BrF3Hg2 (space group C2/m) by r²SCAN+rVV10 => E_above_hull 15 meV per atom, E_coh 2.30 eV per atom, mass per unit volume 8.40 g cm⁻³, formation enthalpy with spin-orbit coupling -1.349 eV per atom
MgMn3O8Ti (space group C2/m) by r²SCAN+U => E_above_hull 102 meV per atom, mass per unit volume 3.98 g cm⁻³
Pu3MgAu4 (space group Pmmm) by r²SCAN => E_above_hull 13 meV per atom, E_coh 3.75 eV per atom, mass per unit volume 14.4 g cm⁻³, formation enthalpy with spin-orbit coupling -0.593 eV per atom
B3Ba3FO9Zn2 (space group Pnma) by r²SCAN => E_above_hull 10 meV per atom, E_coh 5.77 eV per atom, mass per unit volume 4.86 g cm⁻³
La3GdCu2O8 (space group P4mm) by r²SCAN+U => E_above_hull 7 meV per atom, mass per unit volume 7.04 g cm⁻³
C17H14O3 (space group Cmc2_1) by r²SCAN+rVV10 => E_above_hull 186 meV per atom, E_coh 5.24 eV per atom, mass per unit volume 1.47 g cm⁻³
BiGeRbSe3 (space group P2_1/m) by r²SCAN+rVV10 => E_above_hull 39 meV per atom, E_coh 3.26 eV per atom, mass per unit volume 5.34 g cm⁻³, formation enthalpy with spin-orbit coupling -0.619 eV per atom
Cl5MnTl2 (space group Cm) by r²SCAN+U+rVV10 => E_above_hull 81 meV per atom, mass per unit volume 4.69 g cm⁻³, formation enthalpy with spin-orbit coupling -1.164 eV per atom
Ge2O7V2 (space group C2/c) by r²SCAN+U => E_above_hull 58 meV per atom, mass per unit volume 4.26 g cm⁻³
chromium selenide bromide (CrSeBr) (space group P3m1) by r²SCAN+rVV10 => E_above_hull 0.0 meV per atom, E_coh 3.59 eV per atom, mass per unit volume 5.05 g cm⁻³
Cl10Gd6Ir (space group P-1) by r²SCAN+rVV10 => E_above_hull 20 meV per atom, E_coh 4.98 eV per atom, mass per unit volume 5.18 g cm⁻³, formation enthalpy with spin-orbit coupling -2.247 eV per atom
P2I2O9 (space group Cc) by r²SCAN => E_above_hull 0.0 meV per atom, E_coh 3.95 eV per atom, mass per unit volume 3.82 g cm⁻³, formation enthalpy with spin-orbit coupling -1.263 eV per atom
PmRbTe2 (space group R-3m) by r²SCAN+rVV10 (remark: 4f levels left out) => E_above_hull 0.0 meV per atom, mass per unit volume 5.25 g cm⁻³, formation enthalpy with spin-orbit coupling -1.658 eV per atom
CaFe2NpO6 (space group P1) by r²SCAN+U => E_above_hull 178 meV per atom, mass per unit volume 6.31 g cm⁻³
FrGaH4 (space group P4_2/nmc) by r²SCAN => E_above_hull 0.0 meV per atom, mass per unit volume 3.84 g cm⁻³, formation enthalpy with spin-orbit coupling -0.250 eV per atom
SrAlSiH (space group P3m1) by r²SCAN => E_above_hull 0.0 meV per atom, E_coh 3.62 eV per atom, mass per unit volume 3.12 g cm⁻³
KSScSe (space group R3m) by r²SCAN => E_above_hull 6 meV per atom, E_coh 4.54 eV per atom, mass per unit volume 3.30 g cm⁻³
C4Cs4N4Re6S9 (space group P-1) by r²SCAN+rVV10 => E_above_hull 0.0 meV per atom, E_coh 5.43 eV per atom, mass per unit volume 5.12 g cm⁻³, formation enthalpy with spin-orbit coupling -0.645 eV per atom
MgAl2B28 (space group Cm) by r²SCAN => E_above_hull 22 meV per atom, E_coh 5.97 eV per atom, mass per unit volume 2.61 g cm⁻³ [lab value: Mg0.5AlB14 (alloy, MgAlB14 type, orthorhombic, Imma): density 2.6 g/cm³]
FFr2H (space group I4_1/amd) by r²SCAN+rVV10 => E_above_hull 3 meV per atom, mass per unit volume 6.43 g cm⁻³, formation enthalpy with spin-orbit coupling -1.529 eV per atom
Ti2Mn2RhIrGe2 (space group P-4m2) by r²SCAN => E_above_hull 152 meV per atom, E_coh 5.03 eV per atom, mass per unit volume 10.16 g cm⁻³, formation enthalpy with spin-orbit coupling -0.511 eV per atom
C10H8F3NO3S (space group P2_1) by r²SCAN+rVV10 => E_above_hull 323 meV per atom, E_coh 4.88 eV per atom, mass per unit volume 1.78 g cm⁻³
nickel(III) phosphate (NiPO4) (space group Pna2_1) by r²SCAN+U => E_above_hull 197 meV per atom, mass per unit volume 3.03 g cm⁻³
AlF6MnTl (space group P312) by r²SCAN+U => E_above_hull 31 meV per atom, mass per unit volume 4.55 g cm⁻³, formation enthalpy with spin-orbit coupling -3.117 eV per atom